TiSn3Sb5 (space group P-62m) was studied in r2SCAN+rVV10, where its unit cell volume (9 atoms) equals 236.1 Å³.